{"formula": "Sr2MoO5", "sg": "Pnma", "xc": "r2SCAN+rVV10", "magnetic moment per formula unit [μB]": 0.00}